First-principles data

Q: What does r²SCAN give for alpha-Hg2MoO4 in C2/c?
A: The conventional cell volume is 460.3 Å³ and the number of atoms in the cell is 28.

Task: estimate the r²SCAN result for ZnTaO3 in P-1.
Answer: unit cell volume (Z = 2) 136.9 Å³ and volume per atom 13.69 Å³